| Formula | Space group | Functional | Remark | Magnetic moment per formula unit [μB] |
|---|---|---|---|---|
| NbTi2 | Fd-3m | mBEEF | another spin order may be lower | 2.21 |
| CoGePd | P-62m | GGA-PBE | other calculations of this phase find no net moment | 0.80 |
| magnesite (MgCO3) | R-3c | r²SCAN | - | 0.00 |
| Bi2CeLi3 | P-3m1 | r²SCAN | other calculations of this phase find no net moment | 1.00 |
| Ga16Mn3Sc4 | P4/mmm | GGA-PBE | another spin order may be lower | 5.70 |
| Lu2CI2 | R-3m | HSE06+D3 | - | 0.00 |
| BaO6SnTe | P312 | r²SCAN | - | 0.00 |
| MnNi2Zn | Fm-3m | DFT-LDA | - | 4.17 |
| As4Ga5P | P-4m2 | r2SCAN+rVV10 | - | 0.00 |
| Co3FeV2 | C2 | MS-B86bl | doubtful; another spin order may be lower | 4.51 |
| Co2Ir3Zn3 | P-6m2 | r²SCAN | - | 5.49 |
| Ge3Mn7 | I4/mmm | r²SCAN | - | 0.00 |
| La2O6RhY | P2_1/c | r²SCAN | - | 0.00 |
| forsterite (magnesium orthosilicate) | Pnma | r2SCAN+U | - | 0.00 |
| Nb7Ta | I4/mmm | r²SCAN | - | 0.00 |
| SbHCl2 | P21/m | r2SCAN+D4 | - | 0.00 |
| Ag4CdFe2O8Sn | P2/c | r²SCAN | - | 0.00 |
| sodium yttrium bromide (Na3YBr6) | P-31m | GGA-PBE | - | 0.00 |
| LaSe2Sr | P4/nmm | r²SCAN | - | 0.00 |
| Cr2O5Sn | P2_1/c | r2SCAN+U+rVV10 | - | 0.00 |
| AuCuLa2Se4 | P2_12_12 | r2SCAN+rVV10 | - | 0.00 |
| Bi2O7Sr2 | Imma | HSE | - | 0.00 |
| In2MgN4Si | P4_2/nnm | r²SCAN | - | 0.00 |
| CaFeSn | P4/nmm | r²SCAN | - | 0.00 |